DFT results

Formula  Space group  Theory  Result
rhombohedral Mg3HgTe3Se  R3m  PET-OMat-S (machine-learned potential)  unit cell volume (hexagonal axes) 795.2 Å³; number of formula units Z 3
rhombohedral Li4ZnN2  R-3m  PBEsol  cell volume V (hexagonal axes) 213.1 Å³; number of formula units Z 3